| compound | symmetry | theory | conventional cell volume (hexagonal axes) [Å³] | number of formula units Z | volume per atom [Å³] |
|---|---|---|---|---|---|
| LaMn12B6 | R-3m | DFT (PBE) | 602.5 | 3 | 10.57 |